RhPdB (Fdd2) by r2SCAN meta-GGA => real part of the dielectric constant at a wavelength of 633 nm -1.3, dielectric loss factor ε″ at 633 nm wavelength 17
MnLi₄Br₆F (F4̄3m, no. 216) by r²SCAN+U+rVV10 => real part of the dielectric constant at a wavelength of 633 nm 2.3, dielectric loss factor ε″ at 633 nm wavelength 0.36
Hf₂Si (P6₃/mmc, no. 194) by r2SCAN meta-GGA => real part of the dielectric constant at a wavelength of 633 nm 2.8, dielectric loss factor ε″ at 633 nm wavelength 20
Sr2Pt8Ge (Amm2) by r2SCAN meta-GGA => real part of the dielectric constant at a wavelength of 633 nm -6.7, dielectric loss factor ε″ at 633 nm wavelength 23
Ti2AuGa (P4/mmm) by r2SCAN meta-GGA => real part of the dielectric constant at a wavelength of 633 nm 2.9, dielectric loss factor ε″ at 633 nm wavelength 17
AgIr₃Sr₂Ge₄ (P4̄m2, no. 115) by r2SCAN meta-GGA => real part of the dielectric constant at a wavelength of 633 nm -8.0, dielectric loss factor ε″ at 633 nm wavelength 10
BaPtGa6 (P4/mmm) by r2SCAN meta-GGA => real part of the dielectric constant at a wavelength of 633 nm -5.0, dielectric loss factor ε″ at 633 nm wavelength 20
Mn₄WTa (F4̄3m, no. 216) by r2SCAN meta-GGA => real part of the dielectric constant at a wavelength of 633 nm -0.43, dielectric loss factor ε″ at 633 nm wavelength 33
BiIn₃Ag (P2₁/m, no. 11) by r²SCAN+rVV10 => real part of the dielectric constant at a wavelength of 633 nm -27, dielectric loss factor ε″ at 633 nm wavelength 28
Sr2MgRh2 (P4/mbm) by r2SCAN meta-GGA => real part of the dielectric constant at a wavelength of 633 nm -0.10, dielectric loss factor ε″ at 633 nm wavelength 17
Cu₃MgSr₂As₄ (P4̄m2, no. 115) by r2SCAN meta-GGA => real part of the dielectric constant at a wavelength of 633 nm 8.9, dielectric loss factor ε″ at 633 nm wavelength 5.4
Sn₂Ga₃IrSc₃ (P6̄2m, no. 189) by r2SCAN meta-GGA => real part of the dielectric constant at a wavelength of 633 nm 12, dielectric loss factor ε″ at 633 nm wavelength 23
IrCoCaB₂ (I4̄m2, no. 119) by r2SCAN meta-GGA => real part of the dielectric constant at a wavelength of 633 nm 2.2, dielectric loss factor ε″ at 633 nm wavelength 12
Al₃Au₄MgLa₂ (P4̄m2, no. 115) by r2SCAN meta-GGA => real part of the dielectric constant at a wavelength of 633 nm -5.3, dielectric loss factor ε″ at 633 nm wavelength 14
Ga₂Ni₅Sb (I4/mmm, no. 139) by r2SCAN meta-GGA => real part of the dielectric constant at a wavelength of 633 nm -6.8, dielectric loss factor ε″ at 633 nm wavelength 15
Y2IrCu3Ga4 (P-4m2) by r2SCAN meta-GGA => real part of the dielectric constant at a wavelength of 633 nm -8.2, dielectric loss factor ε″ at 633 nm wavelength 13
Sc2HfAl9 (P4/mmm) by r2SCAN meta-GGA => real part of the dielectric constant at a wavelength of 633 nm 8.7, dielectric loss factor ε″ at 633 nm wavelength 26
AlCu₃ (I4/mmm, no. 139) by r2SCAN meta-GGA => real part of the dielectric constant at a wavelength of 633 nm -11, dielectric loss factor ε″ at 633 nm wavelength 3.0
BaMg4Ga2 (Cmmm) by r2SCAN meta-GGA => real part of the dielectric constant at a wavelength of 633 nm -8.0, dielectric loss factor ε″ at 633 nm wavelength 22
V₄C₂P (Cmcm, no. 63) by r2SCAN meta-GGA => real part of the dielectric constant at a wavelength of 633 nm -3.0, dielectric loss factor ε″ at 633 nm wavelength 21
MoZr₅N₆ (C2/m, no. 12) by r2SCAN meta-GGA => real part of the dielectric constant at a wavelength of 633 nm -16, dielectric loss factor ε″ at 633 nm wavelength 17
InCuZr (Cmcm, no. 63) by r2SCAN meta-GGA => real part of the dielectric constant at a wavelength of 633 nm 4.1, dielectric loss factor ε″ at 633 nm wavelength 21
YPd2AgGa2 (P-3m1) by r2SCAN meta-GGA => real part of the dielectric constant at a wavelength of 633 nm -14, dielectric loss factor ε″ at 633 nm wavelength 12
TmCoGe2 (Cmcm) by r2SCAN meta-GGA => real part of the dielectric constant at a wavelength of 633 nm 2.2, dielectric loss factor ε″ at 633 nm wavelength 11
BaAgIn3 (I4mm) by r2SCAN meta-GGA => real part of the dielectric constant at a wavelength of 633 nm -5.5, dielectric loss factor ε″ at 633 nm wavelength 14
Mg₃Ca₅Sr (P6₃/mcm, no. 193) by r2SCAN meta-GGA => real part of the dielectric constant at a wavelength of 633 nm -7.6, dielectric loss factor ε″ at 633 nm wavelength 3.7
TiTaMo (P3m1) by r2SCAN meta-GGA => real part of the dielectric constant at a wavelength of 633 nm -3.2, dielectric loss factor ε″ at 633 nm wavelength 22
Al₄Au₃PdY₂ (P4̄m2, no. 115) by r2SCAN meta-GGA => real part of the dielectric constant at a wavelength of 633 nm -6.6, dielectric loss factor ε″ at 633 nm wavelength 12
In₅Au₄Sr (C2/m, no. 12) by r2SCAN meta-GGA => real part of the dielectric constant at a wavelength of 633 nm -12, dielectric loss factor ε″ at 633 nm wavelength 22
IrRhZrY (P4mm, no. 99) by r2SCAN meta-GGA => real part of the dielectric constant at a wavelength of 633 nm -0.83, dielectric loss factor ε″ at 633 nm wavelength 14
GaAu₂AgSc₄ (R3̄m, no. 166) by r2SCAN meta-GGA => real part of the dielectric constant at a wavelength of 633 nm 2.3, dielectric loss factor ε″ at 633 nm wavelength 11
Mg9InGa2 (P4/mmm) by r2SCAN meta-GGA => real part of the dielectric constant at a wavelength of 633 nm -29, dielectric loss factor ε″ at 633 nm wavelength 18